DFT results

With r²SCAN, we obtain for Li2PbHfF8 (I-4, no. 82) a per-atom electron population of the occupied Pb(6s) states of 1.9, a Pb 6s-band center vs. VBM (occupied states) of -3.83 eV, a per-atom electron population of the occupied Pb(6p) states of 0.6, a Pb 6p-band center vs. VBM (occupied states) of -3.55 eV, a per-atom electron population of the occupied Hf(5d) states of 1.4 and a Hf 5d-band center vs. VBM (occupied states) of -4.11 eV.
Calculations on Ta2RhC (R-3m, no. 166) with r²SCAN yield an unscreened Drude plasma frequency ħω_p of 4.64 eV, a minimum principal-axis bare plasma energy ħω_p,min of 2.78 eV, a lowest plasmon energy of 23.02 eV, an αs (opaque sample) of 39 %, a VLT (10 nm film) of 21 % and a width of the photon-energy range with hyperbolic dispersion of 0.00 eV.
Calculations on ordered SrZn2Ge0.5Si1.5 (P-4m2, no. 115) (+2% biaxial strain in the (001) plane, other dimensions held) with PET-MAD-S 1.6 (machine-learned potential) yield an energy difference ΔE with respect to the unstrained lattice of 6.746 meV per atom and a mean in-plane stress σ∥ (positive = tensile) of 2.690 GPa.
Calculations on La2ZnO4 (Cmce) with r²SCAN yield a theoretical energy gap of 2.05 eV.
With Boltzmann equation in r²SCAN+rVV10, we obtain for Cd4BeSe5 (I-4) a wave-like tunneling fraction of the lattice thermal conductivity at room temperature from the Boltzmann transport equation with r2SCAN of 2.60 %, a max-to-min anisotropy ratio of the phonon thermal conductivity at room temperature from r²SCAN BTE calculations of 1.24, a lattice contribution to the thermal conductivity along the least conducting axis at room temperature, calculated by solving the BTE with the r²SCAN functional of 3.33 W/mK, an average phonon broadening relative to mode frequency at room temperature from the BTE with the r2SCAN functional of 1.44 % and a mean phonon thermal conductivity κph at room temperature calculated using r2SCAN with van der Waals corrections of 3.9 W/mK.
With r²SCAN+rVV10, we obtain for Si–Zr–Al–O–N glass (29.4 at.% Si, 8.6 at.% Zr, 2.9 at.% Al, 16.5 at.% O and 42.6 at.% N) (remark: a learned potential made the glass) a volumetric mass density of 3.58 g cm⁻³.
Calculations on the TiSe2/ML InSe junction with r²SCAN+rVV10 with HSE06 band edges (remark: this method failed a lab check: a barrier's change between two contacts, against spectra) yield a Schottky barrier height for electrons of 1.317 eV and a Schottky barrier height for holes of 1.095 eV.
With HSE, we obtain for K2LaHoS4 (P2/m, no. 10) (remark: 4f levels left out) a theoretical direct gap Eg^dir of 3.31 eV.
Calculations on electron self-trapping in Mg3Si6P8 (P4332, no. 212) with r²SCAN (remark: no self-trapped carrier was found) yield a polaron self-trapping energy of 0.00 eV.
Calculations on CaLaSn (I4/mmm, no. 139) with r²SCAN yield a bulk elastic modulus of 44 GPa.
Calculations on C6H18Cl4P2Re (P21/c, no. 14) with r²SCAN+rVV10 yield a per-atom electron population of the occupied Re(5d) states of 5.2, a Re 5d-band center vs. VBM (occupied states) of -2.90 eV, a per-atom electron population of the occupied C(2p) states of 3.6, a C 2p-band center vs. VBM (occupied states) of -5.10 eV, a per-atom electron population of the occupied P(3p) states of 2.9 and a per-atom electron population of the occupied H(1s) states of 0.6.
Calculations on EuMg5Sb4 (P-3m1) with r²SCAN+rVV10 yield an EFG Vzz (Eu) of -0.44 ×10²¹ V/m², an electric field gradient asymmetry η at the europium nucleus of 0.00, an abs(CQ) for Eu of 9.71 MHz and a highest nuclear quadrupole resonance frequency of europium of 2.91 MHz.
With r²SCAN, we obtain for calcium sulphate (I41/a, no. 88) a crystal density of 3.31 g cm⁻³ and a cohesive energy of 5.07 eV atom⁻¹. When CaSO4 (Cmcm) is measured, the cohesive energy is 2887.8 kJ/mol (298 K, standard enthalpy of atomisation). When CaSO4 (anhydrite, Cmcm) is measured, the density is 2.9 g/cm³ (specific gravity).
With r²SCAN+rVV10, we obtain for NTe2O7 (Pnma, no. 62) an EFG Vzz (N) of 0.57 ×10²¹ V/m², an electric field gradient asymmetry η at the nitrogen nucleus of 0.68, an abs(CQ) for N of 0.281 MHz, a highest nuclear quadrupole resonance frequency of nitrogen of 0.259 MHz, an EFG Vzz (Te) of -42.3 ×10²¹ V/m² and an electric field gradient asymmetry η at the tellurium nucleus of 0.25.
Calculations on CaSc2Pt3 (P4/mmm, no. 123) with r²SCAN yield a near-Fermi-level density of states (DOS, window half-width ≈ 0.4 eV) of 0.480 states/eV per atom.
With r²SCAN, we obtain for Y2Fe2Ni15 (R-3m, no. 166) a G of 87 GPa and a modulus of elasticity of 223 GPa.
With DFT-LDA, we obtain for MgSc2Au (Fm-3m, no. 225) a near-Fermi-level density of states (DOS, window half-width ≈ 0.2 eV) of 0.876 states/eV per atom and an average band velocity magnitude at EF of 3.025 10⁵ m/s.
With r²SCAN+U, we obtain for LaNiPuO6 (P-31c, no. 163) a theoretical energy gap of 1.73 eV.
With r²SCAN, we obtain for Ba4PtSi3 (Pmm2, no. 25) an average atomic basin volume of barium from Bader analysis of 30.9 Å^3, an average atomic basin volume of platinum from Bader analysis of 36.2 Å^3 and an average atomic basin volume of silicon from Bader analysis of 31.3 Å^3.
With r²SCAN with HSE06 band edges, we obtain for Li replacing Mg in magnesium metagermanate (Pbca, no. 61) (site 8c at 0.16 0.12 0.51) (remark: further charges may be stable) a ZPL of the conduction-band-to-defect transition (initial charge state 0) of 3.20 eV, a reorganization energy for electron capture by the q = 0 defect of 1.32 eV, a mean phonon energy Eph for capture of an electron by the 0 charge state of 65 meV, a S (Huang–Rhys, lower bound) for e⁻ capture at q = 0 of 20.2, a classical ΔEb for nonradiative electron capture at charge 0 of 0.67 eV and a vertical emission energy for radiative electron capture by the 0 state of 1.88 eV.
With r²SCAN with HSE06 band edges, we obtain for a substitutional Al dopant in γ-elemental boron (site 4g at 0.33 0.98 0) a photoluminescence linewidth at room temperature for recombination of a conduction-band electron with the defect in charge state +1 of 0.33 eV.
Calculations on Sr3Ir2Ge4 (C2/m, no. 12) with r²SCAN yield a bulk elastic modulus of 66 GPa.
Calculations on Al replacing Ge in AgCuGeSe3 (Cc, no. 9) (in the growth that favours it most) with r²SCAN with HSE06 band edges yield a formation energy (EF = Eg/2) of 0.54 eV.
With r²SCAN, we obtain for Y4AsPS2 (P2/m, no. 10) a CIE L* of 45, an a* of -10, a b* of -18 and a metric chroma C*ab of 21.